DFT results

crystal; space group; theory; result
gold thallium phosphide (Au2TlP2); Cmcm; r²SCAN+rVV10; unit-cell volume (20 atoms) 417.6 Å³
ZnHg3SeTe3; P4/mmm; PBEsol; "volume of the conventional unit cell 201.3 Å³; number of formula units Z 1; volume per atom 25.16 Å³"